Calculated properties

We ran optPBE-vdW on TaPdGe (space group P-62m) and found that its formation enthalpy is -0.27 eV/atom.
We ran r²SCAN+U on CoAuO2 (space group P63/mmc) and found that its rms vibrational amplitude of cobalt along a single axis at T = 298 K is 0.051 Å, its rms vibrational amplitude of gold along a single axis at T = 298 K is 0.064 Å and its rms vibrational amplitude of oxygen along a single axis at T = 298 K is 0.063 Å.
When the 121Sb Mössbauer spectrum of La6Bi3Sb2Te (space group C2/m) is calculated with r²SCAN+rVV10, the Sb isomer shift relative to InSb is 1.11 mm/s, the Sb quadrupole interaction eQV_zz is 0.38 mm/s, the principal EFG component V_zz at the Sb site is -0.87 ×10²¹ V/m² and the quadrupole asymmetry parameter for antimony is 0.72.
When KPuV2O8 (space group C2/m) is calculated with r²SCAN+U, the computed VBM–CBM gap is 1.53 eV.